First-principles data

Compound, Symmetry, Case, Functional, Remark, Result, measured
C14H8Br6, P-1, -, r²SCAN+rVV10, -, formation enthalpy 0.03 eV atom⁻¹, -
GeSi3, I-42d, "+3% [100] uniaxial strain, lateral dimensions fixed", LDA, -, softest optical mode frequency at q = 0 (negative if unstable) 117.7 1/cm, -
ScPtCu, Cmcm, -, r2SCAN, -, V_zz(Sc) -1.32 ×10²¹ V/m²; Sc quadrupolar asymmetry parameter η_Q 0.61; size of the Sc NMR quadrupolar coupling C_Q 7.00 MHz; max. NQR freq. (Sc) 1.44 MHz; V_zz(Cu) -3.11 ×10²¹ V/m²; Cu quadrupolar asymmetry parameter η_Q 0.11, -
orthorhombic antimony trisulfide (100) with a monoclinic zirconium tritelluride (10-1) overlayer, -, -, r²SCAN+rVV10 with HSE06 band edges, this method failed a lab check: a barrier's change between two metals on one substrate, n-type Schottky barrier 0.452 eV; p-type Schottky barrier 1.33 eV, -
La2Bi2O7, P21, -, r²SCAN shifted to the HSE06 gap, -, b-axis refractive index at 589 nm 2.15; index of refraction at 589 nm almost perpendicular to the ab-plane 2.30; principal refractive index at 589 nm (3° from a) 2.32, -
ScGeSe, P4/nmm, -, r2SCAN, -, V/N 19.6 A^3/atom, -
Na2NiO2, Immm, "-1.5% biaxial strain in the (100) plane, other dimensions held", r2SCAN, -, m_e* 1.35 mₑ, -
PbZrP2O8, P-3m1, -, r2SCAN, -, calculated energy gap 4.54 eV, -
Cu3Pt2Ni, P3m1, -, LDA, -, DOS near E_F (about ±0.2 eV) 0.902 states/eV per atom; degree of spin polarisation around E_F -38.67 %; highest spin magnetic moment among all atomic sites 0.371 μB, -
LiCdBN2, I-4m2, -, r2SCAN, -, m_e* 0.45 mₑ, -
YRuPO, P4/nmm, -, r2SCAN, -, bulk modulus K 124 GPa, -
Sr7CaPt2O12, R32, -, r2SCAN, signs depend on the cell's orientation, r11^el -0.11 pm/V; r41^el 0.00 pm/V, -
AgInSnSe4, Imma, -, HSE06, -, calculated lowest direct bandgap 0.83 eV; calculated energy gap including spin-orbit interaction 0.62 eV; calculated smallest direct gap including spin–orbit coupling (SOC) 0.72 eV, AgInSnSe4 (tetragonal): band gap 0.94 eV
rock-salt NaF, Fm-3m, -1.5% biaxial strain in the (111) plane, PET-OMat-S+D3(BJ) (machine-learned potential), -, energy difference ΔE with respect to the unstrained lattice 1.686 meV per atom; mean in-plane normal stress in the tension-positive convention -1.481 GPa, -
HoIr2Si2, P4/nmm, "(101) surface, ending in half a plane of Ho over IrSi", r2SCAN, -, outward shift δz of outer Ho atoms with respect to mid-slab -0.35 angstrom, -
"Im-3m Nb(111) on P63/mmc BaAgSb(0001), fit 2", -, -, r²SCAN+rVV10 with HSE06 band edges, this method failed a lab check: a barrier's change between two metals on one substrate, n-type Schottky barrier 0.533 eV; p-type Schottky barrier -0.178 eV, -
PbHgF6, R-3, -, r2SCAN, -, closest Pb–F contact distance 2.08 angstrom; closest Hg–F contact distance 2.29 angstrom, -
LaCoNi4, P6/mmm, "double counting: fixed, kelvin: 600", "PBEsol+DMFT at 600 K with a fixed double counting, paramagnetic", -, "calculated paramagnetic-phase band gap from dynamical mean-field theory 0.0 eV; mass enhancement m*/m from DFT+DMFT 2.30; linear specific-heat coefficient γ (DMFT, per f.u.) 71.5 mJ/(mol K²); largest dynamically screened local magnetic moment along a single axis in the paramagnetic phase (DMFT) 1.00 μB; largest instantaneous local magnetic moment along one axis from DMFT 1.63 μB", -
spinel MgRh2O4, -, -, r2SCAN, -, maximum polar LO phonon wavenumber 645 1/cm, -
C24H30Cl2N2O6, P-1, -, r²SCAN+rVV10, -, energy above hull (E_hull) 162 meV per atom; cohesive energy of the solid 4.76 eV atom⁻¹; D_calc 1.44 g/cm^3, -
Ca5NbO6, C2/m, +2.4% uniaxial strain along [100], r2SCAN, -, softest optical mode frequency at q = 0 (negative if unstable) 87.29 1/cm, -
AgCu2PS4, Pmn21, Cu 2p3/2 core level, HSE06, -, BE relative to the VBM 929.62 eV, -
Ti2.5Nb2.5Te4, I4/m, disordered solid solution, r2SCAN, -, energy of mixing -2.7 meV per atom; regular solution parameter Ω -0.019 eV per shared site; net magnetic spin moment μ_spin 0.00 μ_B/atom; D_calc 7.28 g/cm^3; (V − V_Vegard)/V_Vegard -7.1 %, -
Zr3Al4C6, R-3m, "neutral V_Al defect, Wyckoff position 6c at (0, 0, 0.23), Al-rich limit", r2SCAN, -, E_f (unrelaxed) 7.00 eV; net magnetic moment change Δμ 0.0 μB, -
K4Pa3UN8, R-3m, -, r2SCAN, -, mean atoms-in-molecules (AIM) basin volume for K 20.0 Å3; mean atoms-in-molecules (AIM) basin volume for Pa 17.6 Å3; mean atoms-in-molecules (AIM) basin volume for U 17.4 Å3; mean atoms-in-molecules (AIM) basin volume for N 16.7 Å3, -
La2YSn, P4/mmm, -, r2SCAN, -, reflection dip wavelength λ_dip 430 nm; dip reflectivity R_dip 43 %, -
Sc4NbRu5, P4/mmm, -, r2SCAN, -, shear modulus μ 74.8 GPa; Young's modulus 196 GPa; Poisson's ratio σ 0.31; D_calc 7.98 g/cm^3; bulk modulus of elasticity 169 GPa; universal elastic anisotropy index 0.47, -
BaSrNi2O6, P-6m2, -, r²SCAN+U, -, hole effective mass in the ab plane 4.5 mₑ; hole eff. mass (c direction) 4.2 mₑ, -
HgAlTeI, P3m1, -, HSE06, -, calculated energy gap 2.59 eV, -
Cs3Ba2NpS6, C2/m, -, r²SCAN+rVV10 shifted to the HSE06 gap, -, refractive index in the long-wavelength limit 2.13; high-frequency relative permittivity 4.55; optical constant n at 589 nm 2.33; birefringence in the long-wavelength limit 0.060; birefringence at 589 nm 0.090; direct optical absorption onset E_onset at 1 μm⁻¹ 2.22 eV, -
SrFeF4, I4/mcm, -, r²SCAN+U, -, formation enthalpy -3.34 eV atom⁻¹, -
NiMnTe4, P2/m, -, r²SCAN+rVV10, -, second-order elastic constant C44 28.6 GPa; second-order elastic constant C55 13.6 GPa; second-order elastic constant C66 10.5 GPa; second-order elastic constant C15 2.7 GPa; second-order elastic constant C25 -10.3 GPa; second-order elastic constant C35 10.6 GPa, -